trigonal Fr₃HF₂ [P3̄m1, #164] | DFT (r2SCAN) | relative permittivity εr (electronic contribution, averaged over directions) 2.676 | orientationally averaged refractive index in the long-wavelength limit 1.636 | birefringence Δn (ne − no) 0.004
cubic ordered Al₀.₇₅In₀.₂₅N [P4̄3m, #215] | N12 | relative permittivity εr (electronic contribution, averaged over directions) 5.199 | orientationally averaged refractive index in the long-wavelength limit 2.280 | birefringence Δn (ne − no) 0.000
orthorhombic Cs₂K₄I₅Br [Amm2, #38] | DFT-PBEsol | relative permittivity εr (electronic contribution, averaged over directions) 2.858 | orientationally averaged refractive index in the long-wavelength limit 1.691
KIrTe2 [P-3m1] | DFT-PBEsol (remark: doubtful) | relative permittivity εr (electronic contribution, averaged over directions) 12.72 | orientationally averaged refractive index in the long-wavelength limit 3.566